orthorhombic dysprosium nickel germanide (DyNiGe2) [Immm] / r2SCAN / average Bader charge of Dy 1.58 e / average Bader charge of Ni -0.55 e / average Bader charge of Ge -0.51 e
monoclinic intermetallic Ti2AgAu [P2/m], 4/4 superlattice / PBEsol / E_f -0.20 eV atom⁻¹
triclinic Ba6In4AsP7 [P1] / r2SCAN+D4 / hole conductivity effective mass (directional harmonic mean) 0.425 mₑ / enthalpy of mixing ΔH_mix from the C2/c end members Ba3In2P4 and Ba3In2As4 -3.167 meV atom⁻¹
Ag2BeSiS4 [I-4] / r2SCAN / mean force-constant self-term for Ag 47 N/m / mean force-constant self-term for Be 120 N/m / mean force-constant self-term for Si 291 N/m / mean force-constant self-term for S 166 N/m
C12H17Cl2NO4 [P-1] / r2SCAN+rVV10 / minimum hydrogen–oxygen bond distance d_min 0.99 Å / minimum hydrogen–nitrogen bond distance d_min 1.04 Å / minimum carbon–hydrogen bond distance d_min 1.09 Å / minimum carbon–oxygen bond distance d_min 1.22 Å / minimum C–C interatomic distance 1.36 Å / minimum carbon–chlorine bond distance d_min 1.72 Å
cubic intermetallic MgZrNi2 [Fm-3m] / r2SCAN / B0 128 GPa
YScRhPt [P4mm], (110) surface, 7.0 Å film / LDA (remark: doubtful) / density of electronic states g(E) within roughly 0.2 eV on either side of the Fermi level 0.676 states/eV per atom
AlSb(110) (F-43m) grown on In4Te3(010) (Pnnm) / r2SCAN+rVV10 / ideal work of separation (W_sep) 0.485 J/m² / minimum distance across the interface d_min 2.66 Å / potential step due to the interface dipole 0.189 eV
monoclinic potassium zirconium titanium oxide (K2ZrTiO6) [Cm], +0.8% [100] uniaxial strain / r2SCAN+rVV10 / strain energy 0.278 meV atom⁻¹ / uniaxial stress (tension positive) 0.838 GPa
orthorhombic tantalum copper germanide (TaCuGe) [Pnma] / r2SCAN (remark: metallic, and in good metals electrons carry most of the heat) / Pugh ratio (K/G) 2.24 / longitudinal sound velocity vL 4.97 km s⁻¹ / S-wave velocity VS 2.63 km s⁻¹ / vm 2.94 km s⁻¹ / Debye temperature TD 358 K / κL,min 0.95 W m⁻¹ K⁻¹
tetragonal intermetallic SrRhIrGa2 [I-4m2] / r2SCAN / lightness (L*) 76 / a* value 6 / b* coordinate in CIELAB colour space 1 / C* 6
trigonal Ge3S2Te4 [P3m1], biaxially strained by -0.5% in the (0001) plane / r2SCAN+rVV10 / a-axis length 3.649 Å / unit cell dimension c 19.68 Å / mass density 5.798 g/cc / average nearest-neighbor distance ⟨dNN⟩ 2.653 Å / d_min(Ge–first shell) 2.482 Å / distance from Ge to its farthest first-shell neighbor 2.784 Å
orthorhombic magnesium zirconium nitride (MgZr3N) [Pmmm], O_N defect, 1/6 substitution / PBEsol / density of electronic states g(E) within roughly 0.4 eV on either side of the Fermi level 0.631 states/eV per atom
tetragonal intermetallic LaMn4Al8 [I4/mmm] / r2SCAN+DMFT at 600 K with a fixed double counting, paramagnetic, with an assumed rate for phonons / DMFT resistivity at 600 K 132 μΩ cm
tetragonal intermetallic Ba2Pd4Sn3Bi [P-4m2] / r2SCAN / V/N 25.1 Å³/atom
orthorhombic Sc3C2F [Immm] / r2SCAN / percentage of solar radiation absorbed by an opaque slab 65 % / luminous transmittance of a 10 nm thick film 45 % / hyperbolic window width 0.00 eV / mean imaginary dielectric constant ε₂ due to interband transitions at wavelengths of 800 to 2500 nm 9.5
SrPt2Zn2 [I4/mmm] / r2SCAN / principal component of the electric field gradient at the strontium site -5.65 ×10²¹ V/m² / EFG asymmetry parameter η at the Sr site 0.00 / Sr quadrupolar coupling constant CQ (absolute value) 41.7 MHz / highest-frequency Sr NQR line 6.95 MHz / principal component of the electric field gradient at the zinc site -3.16 ×10²¹ V/m² / EFG asymmetry parameter η at the Zn site 0.00
trigonal strontium tantalum vanadium oxide (Sr3Ta2VO9) [P-3m1] / r2SCAN+U shifted to the HSE06 gap / theoretical onset energy in excess of the band gap Eg 0.48 eV / direct absorption edge (α = 10 μm⁻¹) 2.13 eV / absorption coefficient at 589 nm from direct transitions 6.5 per μm / theoretical maximum power conversion efficiency of a 0.5 μm thick solar cell from direct absorption 16.9 %
SrLa2O4 [Fd-3m] / HSE12 / theoretical max. energy gap near EF 5.585 eV / theoretical energy of the lowest unoccupied state relative to the highest occupied state 5.585 eV
Rb4La3CeSe8 [R-3m], at 300 K / r2SCAN+rVV10 / lattice component of thermal conductivity (κl) 3.0 W m⁻¹ K⁻¹ / lattice thermal conductivity κl in the absence of isotopic disorder 3.0 W m⁻¹ K⁻¹ / lattice thermal conductivity of a polycrystal with 100 nm grains 2.3 W m⁻¹ K⁻¹ / phonon thermal diffusivity 2.5 mm²/s / volumetric heat capacity at constant volume 1.21 MJ/(m³ K) / heat-capacity-weighted anharmonic phonon linewidth as a percentage of frequency 1.3
LaRu2P2 [I4/mmm] / r2SCAN / C11 296 GPa / C12 114 GPa / C13 78.7 GPa / C33 124 GPa / C44 46.7 GPa / C66 141 GPa
monoclinic barium phosphide (BaP3) [C2/m], N_P defect, Wyckoff 8j, (x, y, z) = (0.08, 0.27, 0.71), defect E_f minimized over growth conditions / r2SCAN+rVV10 with HSE06 band edges / E_f(q = +1, EF = E_VBM) 1.18 eV / E_f(q = 0, EF = E_VBM) 1.35 eV
orthorhombic potassium sodium aluminum phosphide (K2NaAlP2) [Ibam], V_K^0 defect, at the K-rich extreme / r2SCAN+rVV10 / energy of formation with atoms fixed at their unrelaxed positions 2.26 eV
AgCu2NbSe4 [P-42m] / r2SCAN+rVV10 / mean Bader basin volume V_Bader of Ag 23.0 Å^3 / mean Bader basin volume V_Bader of Cu 14.7 Å^3 / mean Bader basin volume V_Bader of Nb 14.2 Å^3 / mean Bader basin volume V_Bader of Se 31.5 Å^3